First-principles data

UIrPN (space group R-3m, rhombohedral); r2SCAN (remark: the magnetic order is undecided); net moment per formula unit: 1.23 μB
Rh2TaGa (space group I4/mmm); r2SCAN; net moment per formula unit: 0.00 μB
ErNiZnSi2 (space group Cmmm, orthorhombic); r2SCAN (remark: 4f moments left out); net moment per formula unit: 0.00 μB
CaCuO2 (space group Pmmn, orthorhombic); HSE06 (remark: another spin order may be lower); net moment per formula unit: 1.0 μB
Li3TeSe3Cl (space group R3m, rhombohedral); r²SCAN+rVV10; net moment per formula unit: 0.00 μB
LaCu4P3 (space group P4/nmm, tetragonal); r2SCAN; net moment per formula unit: 0.00 μB
HfWFe2 (space group P4/mmm, tetragonal); LAK (remark: another spin order may be lower); net moment per formula unit: 2.57 μB
SrRhF6 (space group R-3m, rhombohedral); PBEsol+SOC; net moment per formula unit: 0.89 μB